tetragonal Ag$_3$InGa$_2$Se$_6$ (110) (I$\bar{4}$, No. 82); r2SCAN (remark: on the Ag3In2GaSe6 side of (110), C next to Ga, H to Ga and Se); barrier to splitting adsorbed CH4 in r2SCAN 1.86 eV; barrier to splitting gaseous CH4 in r2SCAN 1.736 eV; transition-state energy for splitting CH4 in r2SCAN 1.74 eV